First-principles data

Ni7Cu2 intermetallic (P-62m) | EAM (force field) | minimum optical phonon frequency ω_min at the Γ point (imaginary modes negative) 57.43 cm^-1
LaHg3Al intermetallic (I4mm) | HSE | minimum optical phonon frequency ω_min at the Γ point (imaginary modes negative) 37.91 cm^-1
Ni4Au intermetallic (R-3m), under an applied pressure of 6 GPa | GGA-PBEsol | minimum optical phonon frequency ω_min at the Γ point (imaginary modes negative) 61.87 cm^-1
thallium tin zinc telluride Tl2SnZn2Te4 (C2/m) | r²SCAN | minimum optical phonon frequency ω_min at the Γ point (imaginary modes negative) 25.65 cm^-1
strontium zinc bismuth hydride SrZnBiH (P3m1) | GGA-PBEsol | minimum optical phonon frequency ω_min at the Γ point (imaginary modes negative) 98.61 cm^-1
SrZnOTe (P63mc) | GGA-PBEsol | minimum optical phonon frequency ω_min at the Γ point (imaginary modes negative) 41.35 cm^-1 | relative permittivity εr (electronic contribution, averaged over directions) 6.197 | static refractive index n(0) averaged over directions 2.490
ordered Mg0.25Cd0.5Hg0.25Te (P2/m) | PET-OMat-S (machine-learned potential) | minimum optical phonon frequency ω_min at the Γ point (imaginary modes negative) -44.94 cm^-1
Rb2PoBr6 (I4/m) | r²SCAN | minimum optical phonon frequency ω_min at the Γ point (imaginary modes negative) 20.70 cm^-1
ordered Ta0.5Nb0.5SiP (Pm) | r²SCAN | minimum optical phonon frequency ω_min at the Γ point (imaginary modes negative) 61.67 cm^-1
cesium gold bromide Cs3Au2Br (Immm), under an applied pressure of 1 GPa | GGA-PBEsol | minimum optical phonon frequency ω_min at the Γ point (imaginary modes negative) 20.74 cm^-1
CsAcSeTe (R3m), uniaxial [0001] strain of -1.6% | r²SCAN | minimum optical phonon frequency ω_min at the Γ point (imaginary modes negative) 50.00 cm^-1
molybdenum iridium silicide MoIrSi (Imma) | MACE-MPA-0 (machine-learned potential) | minimum optical phonon frequency ω_min at the Γ point (imaginary modes negative) -58.65 cm^-1
BrF5 (Cmc21), at 1.5 GPa | HSE06+D3(BJ) | minimum optical phonon frequency ω_min at the Γ point (imaginary modes negative) -36.86 cm^-1
Cu2GaSbSe4 (I-42m) | DFT-LDA | minimum optical phonon frequency ω_min at the Γ point (imaginary modes negative) 28.93 cm^-1
calcium indium bromide CaInBr3 (R3m) | PET-OMAD-S (machine-learned potential) | minimum optical phonon frequency ω_min at the Γ point (imaginary modes negative) 14.89 cm^-1
ScPtCuZn intermetallic (F-43m) | HSE | minimum optical phonon frequency ω_min at the Γ point (imaginary modes negative) 90.92 cm^-1
GaAl4AsSb4 (R3m) | GGA-PBEsol | minimum optical phonon frequency ω_min at the Γ point (imaginary modes negative) 36.09 cm^-1
barium tin germanide BaSn2Ge2 (I4/mmm) | GGA-PBEsol | minimum optical phonon frequency ω_min at the Γ point (imaginary modes negative) 62.19 cm^-1
TlCl2Br (Cm), under an applied pressure of 3 GPa | HSE06+D3 | minimum optical phonon frequency ω_min at the Γ point (imaginary modes negative) 33.21 cm^-1
TaRu2 intermetallic (P63/mmc) | PET-OMat-S (machine-learned potential) | minimum optical phonon frequency ω_min at the Γ point (imaginary modes negative) -39.77 cm^-1
Na2Ca2SbBi (P4mm) | GGA-PBEsol | minimum optical phonon frequency ω_min at the Γ point (imaginary modes negative) -31.86 cm^-1
Ga4Al3PAs6 (R3m), uniaxial strain ∥ [0001]: +3%, transverse dimensions constant | r²SCAN | minimum optical phonon frequency ω_min at the Γ point (imaginary modes negative) 38.71 cm^-1
niobium tungsten titanium silicide NbWTi2Si4 (Pmm2) | GGA-PBEsol | minimum optical phonon frequency ω_min at the Γ point (imaginary modes negative) 74.12 cm^-1
Ta3Pb intermetallic (Cmcm) | HSE | minimum optical phonon frequency ω_min at the Γ point (imaginary modes negative) 41.20 cm^-1